{"formula": "Mo2Ir3Zn", "sg": "No. 123", "xc": "r2SCAN", "first-neighbor distance r(Ir–Zn) [angstrom]": 2.66, "first-neighbor distance r(Mo–Ir) [angstrom]": 2.68}
{"formula": "Yb3Ni7B2", "sg": "No. 194", "xc": "r2SCAN", "first-neighbor distance r(Ni–B) [angstrom]": 2.01, "nearest-neighbour Ni–Ni distance [angstrom]": 2.49, "first-neighbor distance r(Yb–Ni) [angstrom]": 2.88}
{"formula": "Mg3Ni2CuIn3", "sg": "No. 189", "xc": "r2SCAN", "first-neighbor distance r(Mg–Cu) [angstrom]": 2.61, "first-neighbor distance r(Mg–Ni) [angstrom]": 2.71, "first-neighbor distance r(Ni–In) [angstrom]": 2.81}
{"formula": "Rb2PaI4Cl2", "sg": "No. 12", "xc": "r2SCAN+rVV10", "first-neighbor distance r(Pa–Cl) [angstrom]": 2.60, "first-neighbor distance r(Pa–I) [angstrom]": 3.05, "first-neighbor distance r(Rb–Cl) [angstrom]": 3.36}
{"formula": "Eu2Si2O7", "sg": "P21/c", "xc": "r2SCAN", "first-neighbor distance r(Si–O) [angstrom]": 1.61, "first-neighbor distance r(Eu–O) [angstrom]": 2.30}
{"formula": "FeNi4Zn3", "sg": "No. 123", "xc": "r2SCAN", "first-neighbor distance r(Fe–Ni) [angstrom]": 2.46, "first-neighbor distance r(Ni–Zn) [angstrom]": 2.48}
{"formula": "Rb2PuS3", "sg": "No. 12", "xc": "r2SCAN+rVV10", "first-neighbor distance r(Pu–S) [angstrom]": 2.72, "first-neighbor distance r(Rb–S) [angstrom]": 3.14}
{"formula": "RaWF6", "sg": "No. 12", "xc": "r2SCAN+U", "first-neighbor distance r(W–F) [angstrom]": 1.95, "first-neighbor distance r(Ra–F) [angstrom]": 2.81}
{"formula": "K3Ru2Br9", "sg": "No. 176", "xc": "r2SCAN+rVV10", "first-neighbor distance r(Ru–Br) [angstrom]": 2.50, "first-neighbor distance r(K–Br) [angstrom]": 3.32}
{"formula": "K2YPuTe4", "sg": "No. 10", "xc": "r2SCAN+rVV10", "first-neighbor distance r(Y–Te) [angstrom]": 3.10, "first-neighbor distance r(Pu–Te) [angstrom]": 3.15, "first-neighbor distance r(K–Te) [angstrom]": 3.47}
{"formula": "SrPdAl5", "sg": "No. 123", "xc": "r2SCAN", "first-neighbor distance r(Pd–Al) [angstrom]": 2.59, "nearest-neighbour Al–Al distance [angstrom]": 2.74, "first-neighbor distance r(Sr–Al) [angstrom]": 3.08}
{"formula": "Hg3AsS4Br", "sg": "No. 186", "xc": "r2SCAN", "first-neighbor distance r(As–S) [angstrom]": 2.28, "first-neighbor distance r(Hg–S) [angstrom]": 2.47, "first-neighbor distance r(Hg–Br) [angstrom]": 3.05}